Computed values

Ba₂Ni₂Sn₂N (space group C2/m) was studied in r2SCAN, where its DOS at E_F with SOC equals 0.43 per eV per atom.
Within r2SCAN, Y₆Ni₂Ga (space group Immm) is found to have an ε′(633 nm) of -4.5 and an imaginary permittivity ε″ at 633 nm of 19.
Within r2SCAN, Sr2Co2Ge2N (space group C2/m) is found to have a mean atoms-in-molecules (AIM) charge on Sr of 1.38 e, a mean atoms-in-molecules (AIM) charge on Co of 0.07 e, a mean atoms-in-molecules (AIM) charge on Ge of -0.76 e and a mean atoms-in-molecules (AIM) charge on N of -1.38 e.
Within r2SCAN, NpAsSe (space group P2₁/m) is found to have an elastic tensor component C11 of 122 GPa, an elastic tensor component C12 of 51.5 GPa, an elastic tensor component C13 of 31.6 GPa, an elastic tensor component C22 of 139 GPa, an elastic tensor component C23 of 39.0 GPa and an elastic tensor component C33 of 117 GPa.
BaBi6O4(PO4)4 (space group P-1) was studied in r2SCAN, where its electric field gradient (EFG) V_zz at barium nuclei equals -5.18 ×10²¹ V/m², its asymmetry parameter of the electric field gradient at Ba equals 0.92, its Ba quadrupolar coupling constant C_Q (absolute value) equals 29.6 MHz and its highest ν_NQR(Ba) equals 16.8 MHz.
NiRhSe₄ (space group P2/m) was studied in r2SCAN+rVV10, where its density of states at the Fermi level equals 0.31 per eV per atom.
Within r2SCAN with HSE06 band edges, P vacancy in β-RuP4 (space group P-1) (site 2i at 0.27 0.43 0.45, in the growth that favours it most) (remark: further charges may be stable) is found to have a formation energy at the VBM for charge state 0 of 3.05 eV, a formation energy at the VBM for charge state -1 of 4.17 eV, a formation energy at the VBM for charge state -2 of 5.70 eV and a formation energy at the VBM for charge state -3 of 7.47 eV.
Mg₂Cu₃P (space group P6₃/mmc) was studied in r2SCAN, where its CIE L* equals 78, its a* (CIELAB colour) equals -5, its b* equals 0.00 and its metric chroma C*_ab equals 5.
thortveitite-type manganese pyrophosphate was studied in r2SCAN+U, where its calculated minimum vertical gap between the valence and conduction bands equals 4.32 eV.
Within r2SCAN, the (101) surface plane of Ba₃CaZn₂ (space group P4mm) (BaCa-terminated, with Ba beneath) is found to have a WF of 2.66 eV.
Zr₄As₃P (space group P-3m1) was studied in r2SCAN, where its spectral extent of optical hyperbolicity equals 0.00 eV and its mean imaginary part of the interband dielectric function from 800 to 2500 nm equals 34.
Ga5Al2N7 (space group Imm2) (Imm2 order with 29% unlike pairs) was studied in HSE06, where its calculated E_gap equals 3.46 eV.
Ni₂Zn (space group C2/m) was studied in r2SCAN, where its elastic tensor component C46 equals -11.8 GPa.
Within r2SCAN, a neutral Zn vacancy (site 3 of 4) in HfTi3Zn8 (space group P3m1) (36-atom cell, from the pure elements) is found to have a ΔE_f of 1.78 eV.
Within r2SCAN+U, K₂TlUCl₈ (space group P2/m) is found to have a VB effective density of states at 300 K of 1.4e+20 per cm³, an E(VB) − E(VB−1) in the spin channel of the valence-band maximum of 0.61 eV and an energy spacing ΔE between the α- and β-spin valence-band tops of 0.01 eV.
Within r2SCAN, IrZnBi (space group I4/mmm) is found to have a reflectivity at 450 nm of 54 %, a reflectivity at 550 nm of 58 %, a reflectivity at 633 nm of 61 % and a reflectivity at 650 nm of 60 %.